SrMnS3 [P63mc] by GGA-PBE (remark: another spin order may be lower) => net moment 2.96 μB/formula unit
Pd2SnSe3 [P-3m1, trigonal] by r²SCAN => net moment 0.00 μB/formula unit
Hg2TlAs2 [R-3m, rhombohedral] by rev-vdW-DF2 => net moment 0.00 μB/formula unit
Co4Cu3PtNi6 [P1, triclinic] by HSE (remark: another spin order may be lower) => net moment 13.27 μB/formula unit
Tl2Cu4Co2S5 [I4/mmm] by r²SCAN => net moment 0.00 μB/formula unit
Co5Ni3Cu2 [Amm2, orthorhombic] by HSE (remark: another spin order may be lower) => net moment 12.11 μB/formula unit
YCu4In [F-43m, cubic] by r²SCAN => net moment 0.00 μB/formula unit
NiAu [R-3m, rhombohedral] by DFT-LDA => net moment 0.36 μB/formula unit
TbCu2Al [Fm-3m, cubic] by r²SCAN (remark: 4f moments left out) => net moment 0.00 μB/formula unit
Zn3N4Te [Pmn21] by r²SCAN => net moment 0.00 μB/formula unit
Cu3Zn3In [P-3m1, trigonal] by r²SCAN => net moment 0.00 μB/formula unit
copper gallium sulfide [Pmc21, orthorhombic] by r²SCAN => net moment 0.00 μB/formula unit